First-principles data

| Compound | Space group | Theory | Result |
|---|---|---|---|
| CuNbN$_2$ | R-3m | SCAN | volume of the unit cell (hexagonal axes) 148.1 Å³; number of formula units Z 3; volume per atom 12.34 Å³ |
| VWAgPt | Pmmm | DFT (PBEsol) | volume of the unit cell 59.20 Å³; number of formula units Z 1 |
| TaNb$_5$N$_6$ | P-6m2 | SevenNet-0 (machine-learned potential) | volume of the unit cell 130.9 Å³; number of atoms in the cell 12 |
| BiInSe2Te | R3m | PBE+D3(BJ) | volume of the unit cell (hexagonal axes) 425.2 Å³; number of atoms in the cell 15 |
| Mg$_5$Al$_3$ | Amm2 | MEAM (force field) | volume of the unit cell 330.9 Å³; number of atoms in the cell 16 |
| KYMo$_2$O$_8$ | Pbcn | DFT (r2SCAN) | volume of the unit cell (Z = 4) 743.5 Å³ |
| Ru$_3$NiSi$_2$ | P-4m2 | SCAN+rVV10 | volume of the unit cell 82.52 Å³; number of formula units Z 1; volume per atom 13.75 Å³ |
| La$_2$FeNiO$_6$ | R-3 | PET-OMat-S (machine-learned potential) | volume of the unit cell (hexagonal axes) 362.4 Å³; number of atoms in the cell 30; volume per atom 12.08 Å³ |
| Ag$_4$Cd$_8$Pb | I4/mmm | DFT (r2SCAN) | volume of the unit cell 546.0 Å³; number of atoms in the cell 26; volume per atom 21.00 Å³ |
| NaMn$_3$O$_6$ | Cmmm | DFT (r2SCAN) | volume of the unit cell 200.2 Å³; number of formula units Z 2 |
| CaCrSiS4 | I-4 | r2SCAN+rVV10 | volume of the unit cell 294.0 Å³; number of formula units Z 2 |
| Bi$_2$TeS$_2$ | R3m | r2SCAN+D4 | volume of the unit cell (hexagonal axes, Z = 3) 435.8 Å³; volume per atom 29.05 Å³ |